Computed values

a-(TiO₂)₀.₇(ZrO₂)₀.₃
functional: DFT-r2SCAN
remark: a learned potential made the glass
static dielectric constant: 27.964

a-(HfO₂)₀.₈₉(MgO)₀.₁₁
functional: DFT-r2SCAN
remark: a learned potential made the glass
static dielectric constant: 20.131

a-(HfO₂)₀.₈₆₆(SiO₂)₀.₁₀₃(La₂O₃)₀.₀₃₁
functional: DFT-r2SCAN
remark: a learned potential made the glass
static dielectric constant: 17.418

a-(SiO₂)₀.₇₅(Y₂O₃)₀.₁₈₁(Al₂O₃)₀.₀₆₉
functional: DFT-r2SCAN
remark: a learned potential made the glass
static dielectric constant: 9.228

amorphous Ta58Y34Zr8 oxide
functional: DFT-r2SCAN
remark: a learned potential made the glass
static dielectric constant: 19.269

a-(La₂O₃)₀.₁₉₇(TiO₂)₀.₃₅₄(Ta₂O₅)₀.₁₆₃(SiO₂)₀.₂₈₆
functional: DFT-r2SCAN
remark: a learned potential made the glass
static dielectric constant: 18.939

a-(Al₂O₃)₀.₅₆₂(ZrO₂)₀.₂₆₆(SiO₂)₀.₁₇₂
functional: DFT-r2SCAN
remark: a learned potential made the glass
static dielectric constant: 9.904

amorphous Si67Mg33 oxynitride with 39% N
functional: DFT-r2SCAN
remark: a learned potential made the glass
static dielectric constant: 7.954

a-(Ta₂O₅)₀.₃₇(MgO)₀.₅₀₇(HfO₂)₀.₁₂₃
functional: DFT-r2SCAN
remark: a learned potential made the glass
static dielectric constant: 18.737

amorphous Ge29Te31S24Se16
functional: DFT-r2SCAN
remark: a learned potential made the glass
static dielectric constant: 13.427

a-(HfO₂)₀.₆₁(WO₃)₀.₃₂₁(La₂O₃)₀.₀₄₃(Ta₂O₅)₀.₀₂₇
functional: DFT-r2SCAN
remark: a learned potential made the glass
static dielectric constant: 16.129

a-(Ta₂O₅)₀.₄₁₈(MgO)₀.₄₂₆(HfO₂)₀.₁₅₆
functional: DFT-r2SCAN
remark: a learned potential made the glass
static dielectric constant: 17.245